First-principles data

1. InLa₂Pt₄Sn₃ (P4̄m2, tetragonal): DFT-r2SCAN mass per unit volume 11.2 g/cm3
2. C₂₂H₄₂Cl₄N₄Pd (C2/m, monoclinic): r2SCAN+rVV10 mass per unit volume 1.52 g/cm3
3. melt-quenched amorphous Hf₀.₅₈Mg₀.₄₂O₁.₅₈: r2SCAN+rVV10 (remark: a learned potential made the glass) mass density ρm 7.498 g/cm3, E-modulus 144.216 GPa, average cation CN 5.725, mean bond distance 2.074 Å, formation energy relative to the pure elements -3.470 eV per atom
4. germanium(II) selenide (Cmcm, orthorhombic): r2SCAN+rVV10 mass per unit volume 4.80 g/cm3, decomposition energy (negative if stable) 30 meV/atom, E_coh 3.59 eV per atom, electronic DOS g(EF) 0.07 per eV per atom [experimental value: GeSe (Pnma): density = 5.6 g/cm³, cohesive energy = 642 kJ/mol (heats of formation)]
5. Zr4O (R-3): DFT-r2SCAN mass per unit volume 6.61 g/cm3, decomposition energy (negative if stable) 0 meV/atom, E_coh 6.34 eV per atom, electronic DOS g(EF) 0.34 per eV per atom
6. FeLaO₅Sn (P2₁, monoclinic): r2SCAN+U+rVV10 mass per unit volume 6.25 g/cm3, decomposition energy (negative if stable) 45 meV/atom
7. As₃Hg₂P (P2₁, monoclinic): DFT-r2SCAN mass per unit volume 6.91 g/cm3, E_coh 2.12 eV per atom
8. Li2CuPS4 (I-4): DFT-r2SCAN mass per unit volume 2.637 g/cm3, mean NN distance 2.188 Å, cell length a 5.514 Å, unit cell dimension c 9.802 Å, average distance from the Li site to its 4 nearest neighbors 2.452 Å